DFT results

Within DFT (r2SCAN), CsH₆Li₂N₃ (Cmcm, #63) is found to have a formation energy of -0.53 eV per atom.